First-principles data

Compound & Space group & Functional & Gap slope with pressure [meV/GPa] & Computed gap slope with log volume [eV] & Computed least direct gap slope with log volume [eV] & Log moment slope with log volume & Hydrostatic bulk modulus [GPa] \\
\hline
Bi$_{6}$CoO$_{16}$S$_{2}$ & C2, No. 5 & r2SCAN+U & -33.5 & 1.69 & 2.11 & -0.01 & 50.3 \\